Task: estimate the r²SCAN result for tetragonal K2ZrWO6 [#123].
Answer: cell volume V 133.2 Å³, number of formula units Z 1 and volume per atom 13.32 Å³

Q: What does GGA-PBE give for M'-type YTaO4?
A: The cell volume V is 151.0 Å³, the number of atoms in the cell is 12 and the volume per atom is 12.58 Å³.

Task: estimate the r²SCAN+rVV10 result for trigonal BaZn2P2 [#164].
Answer: cell volume V 108.9 Å³, number of atoms in the cell 5 and volume per atom 21.79 Å³

Q: What does GGA-PBE give for tetragonal HfWTe8 [#89]?
A: The cell volume V (10 atoms) is 303.8 Å³.

Q: What does GGA-PBEsol give for cubic Fe3AlH [#221]?
A: The cell volume V (5 atoms) is 48.02 Å³.

Q: What does rigid-ion Morse (force field) give for cubic ordered Ba0.5Sr0.5GeO3 [#225]?
A: The cell volume V is 465.1 Å³, the number of atoms in the cell is 40 and the volume per atom is 11.63 Å³.

Task: estimate the HSE12 result for tetragonal Co2HfGa [#123].
Answer: cell volume V (4 atoms) 53.30 Å³

Task: estimate the GGA-PBE result for cubic NiIn2S4 [#227] (remark: doubtful).
Answer: cell volume V (Z = 8) 1197 Å³

Task: estimate the r²SCAN+rVV10 result for tetragonal Nb3S2 [#139].
Answer: cell volume V (10 atoms) 172.3 Å³

Task: estimate the PET-MAD-S 1.6 (machine-learned potential) result for trigonal SrLaIr2P2 [#164].
Answer: cell volume V 129.1 Å³, number of formula units Z 1 and volume per atom 21.52 Å³

Q: What does r²SCAN give for tetragonal ordered GeS0.2Se0.4Te0.4 [#107]?
A: The cell volume V (20 atoms) is 488.0 Å³.

Q: What does rev-vdW-DF2 give for monoclinic Sn2ZrS6 [#12]?
A: The cell volume V is 410.0 Å³ and the number of formula units Z is 2.